Within r2SCAN, VFe<sub>2</sub>Ni (space group R-3m, rhombohedral) is found to have an energy above the hull (EAH) of 117 meV atom⁻¹, an atomization energy per atom of 4.70 eV atom⁻¹, a DOS at E<sub>F</sub> of 0.59 per eV per atom, an unrenormalized Sommerfeld coefficient γ<sub>0</sub> of 5.56 mJ/(mol K²) and a ρ of 7.83 g cm⁻³.